Ca1 N4 U2 (P4/mmm, no. 123) was studied in r2SCAN, where its unit-cell volume (7 atoms) equals 105.7 Å³.
Cu1 Mg2 O3 (P3̄m1, no. 164) was studied in PBEsol, where its cell volume V equals 56.03 Å³, its number of atoms in the cell equals 6 and its volume per atom equals 9.338 Å³.
Within r2SCAN, ZnUO₄ (zinc uranate) (Imma, no. 74) is found to have a unit cell volume of 297.1 Å³ and a number of formula units Z of 4.
Within r2SCAN, Ni1 Si1 U1 (Pnma, no. 62) is found to have a volume of the conventional unit cell (Z = 4) of 188.5 Å³ and a volume per atom of 15.71 Å³.
Al3 Ga2 In1 N6 (P1, no. 1) was studied in r2SCAN, where its volume of the conventional unit cell (12 atoms) equals 138.3 Å³.
Na2Zn (I4/mcm) was studied in r2SCAN (remark: doubtful: it relaxed to a cell whose proportions differ from the given one's by over 8%), where its unit cell volume equals 313.7 Å³ and its number of atoms in the cell equals 12.
Within optB88-vdW, P2 Ru1 Sc6 (P6̄2m, no. 189) is found to have a unit-cell volume (Z = 1) of 172.6 Å³.
Within MACE-MPA-0 (machine-learned potential), Cu4 Mg5 Zn1 (P4/mmm, no. 123) is found to have a conventional cell volume of 159.9 Å³ and a number of formula units Z of 1.
Mo1 S1 Se1 (P6̄m2, no. 187) was studied in LDA, where its conventional cell volume (6 atoms) equals 109.1 Å³.
Mo1 N7 Nb6 (R3̄m, no. 166) was studied in PET-OMat-S (machine-learned potential), where its volume of the unit cell (hexagonal axes, 42 atoms) equals 459.2 Å³.
Within PBEsol, Co4 Ni2 Ta1 Ti1 (Pmm2, no. 25) is found to have a volume of the conventional unit cell of 91.22 Å³ and a number of formula units Z of 1.
Ag1 In1 Sr1 (C2/m, no. 12) was studied in vdW-DF-cx, where its unit-cell volume equals 324.1 Å³ and its number of atoms in the cell equals 12.
chalcopyrite copper aluminum disulfide (I4̄2d, no. 122) was studied in PET-MAD-S 1.6+D3(BJ) (machine-learned potential), where its unit cell volume (16 atoms) equals 289.0 Å³.
Ta4W3Ru (C2/m) was studied in PBEsol, where its unit cell volume (Z = 4) equals 521.0 Å³.
Within PBE, Al1 Sn3 V12 (Pmmm, no. 47) is found to have a cell volume (Z = 1) of 239.4 Å³.
Within PBEsol, Ir2PtAl2Co (I4/mmm) is found to have a volume of the unit cell of 321.0 Å³ and a number of atoms in the cell of 24.
Within r2SCAN, SrBeF₄ (strontium fluoroberyllate) (I4₁/amd, no. 141) is found to have a cell volume V of 329.8 Å³ and a number of formula units Z of 4.
As1 Bi1 Cu6 Te8 (Amm2, no. 38) was studied in PBEsol, where its cell volume V equals 860.7 Å³ and its number of atoms in the cell equals 32.
Within PET-OMat-S (machine-learned potential), Ge1 Ni2 Si1 (Pmn2₁, no. 31) is found to have a unit-cell volume of 102.9 Å³, a number of formula units Z of 2 and a volume per atom of 12.87 Å³.
Within PBEsol, Zr2Ru3In (P4/mmm) is found to have a unit cell volume (Z = 1) of 99.93 Å³.
Within AM05, BiCuOSe (P4/nmm) is found to have a conventional cell volume of 135.5 Å³ and a number of atoms in the cell of 8.
Within PBEsol, rock-salt lead selenide is found to have a cell volume of 226.3 Å³, a number of formula units Z of 4 and a volume per atom of 28.29 Å³.
Ir1 Ni3 Rh5 (P31m, no. 157) was studied in AM05, where its unit-cell volume equals 113.1 Å³ and its number of formula units Z equals 1.
Ca1 Cr1 Mo1 O6 (Cm, no. 8) was studied in PBEsol, where its volume of the unit cell (18 atoms) equals 264.7 Å³ and its volume per atom equals 14.71 Å³.